Crystal & Space group & System & Method & Remark & Result \\
\hline
Mn$_2$Zn$_3$Sb$_4$ & P$\bar{3}$m1 & - & r2SCAN+rVV10 & - & density 6.78 g/cm3; decomposition energy ΔE$_d$ (compound minus competing phases) 182 meV per atom; cohesion energy 2.52 eV/atom; total DOS at the Fermi energy 0.29 per eV per atom \\
Sc2InB2 & Cmmm & - & r²SCAN & - & λ$_{dip}$ (reflectance) 520 nm; dip reflectivity R$_{dip}$ 40 % \\
Al3BNP3 & Cm & at 4 GPa & MACE-MPA-0 (machine-learned potential) & without LO-TO splitting & ω$_{max}$(Γ) 645 cm⁻¹ \\
AgCd2GaO4 & I-42m & holes & HSE06 + SOC & - & S (600 K, doping 1e+18 cm⁻³) 820 μV K⁻¹; S (600 K, doping 1e+19 cm⁻³) 622 μV K⁻¹; S (600 K, doping 1e+20 cm⁻³) 424 μV K⁻¹; S (600 K, doping 1e+21 cm⁻³) 225 μV K⁻¹ \\
chalcopyrite AgGaTe$_2$(110)/orthorhombic Zn$_2$SnO$_4$(010) [spinel (110)] & - & - & r2SCAN+rVV10 & - & work of separation W$_{sep}$ 1.21 J m⁻²; shortest nearest-neighbor distance across the interface 1.86 angstrom; interface dipole potential step ΔV 0.245 eV \\
Sr$_2$MgRuO$_6$ & Fm$\bar{3}$m & - & r²SCAN & - & Curie temperature (Tc) 184 K; T$_{ord}$ (mean field) 270 K; Weiss constant θ 270 K; energy width of the spin-wave spectrum 123 meV \\
RbNp2F8 & C2/m & - & r2SCAN+U & - & formation energy relative to the convex hull 10 meV per atom; density 6.78 g/cm3 \\
SrTcH$_9$ & P6$_3$/mmc & - & r²SCAN & - & mean atoms-in-molecules (AIM) basin volume for Sr 18.5 Å^3; mean atoms-in-molecules (AIM) basin volume for Tc 12.6 Å^3; mean atoms-in-molecules (AIM) basin volume for H 7.6 Å^3 \\
La$_2$YScS$_6$ & P2$_1$/c & - & r²SCAN & - & one-dimensional rms displacement of La atoms at 298 K 0.103 angstrom; one-dimensional rms displacement of Y atoms at 298 K 0.088 angstrom; one-dimensional rms displacement of Sc atoms at 298 K 0.089 angstrom; one-dimensional rms displacement of S atoms at 298 K 0.103 angstrom \\
(001) ThSiTe surface & I4/mmm & - & r²SCAN & - & surface energy σ 0.2 J m⁻² \\
FeRh$_4$ZnGa$_2$ & P4/mmm & - & r²SCAN & - & volume dependence of the magnetic moment, ∂ln m/∂ln V 0.32; bulk modulus B 213 GPa \\
Cu$_2$MgSe$_2$ & P2$_1$ & - & r²SCAN & - & formation energy relative to the convex hull 104 meV per atom; cohesion energy 3.49 eV/atom; density 4.84 g/cm3 \\
RbCdInCl$_6$ & P312 & - & r2SCAN + SOC & - & valence-band spin-splitting energy 23 meV; spin splitting of the conduction band 0.00 meV \\
monoclinic zirconium(IV) oxide & - & substitutional Sr impurity at the Zr site complexed with a substitutional Ti impurity at the Zr site (SrZr–TiZr) & HSE & the host may rearrange around Sr_Zr–Ti_Zr(0); the host may rearrange around Sr_Zr(0) & E$_b$ for neutral defects (energy cost of separating the pair) 0.85 eV \\
Ta5TiSi8 & Amm2 & - & GGA-PBEsol & - & E$_f$ -0.4 eV/atom \\
YAlIrO$_6$ & P$\bar{3}$1c & - & r²SCAN & - & one-dimensional rms displacement of Y atoms at 298 K 0.071 angstrom; one-dimensional rms displacement of Al atoms at 298 K 0.066 angstrom; one-dimensional rms displacement of Ir atoms at 298 K 0.055 angstrom; one-dimensional rms displacement of O atoms at 298 K 0.076 angstrom \\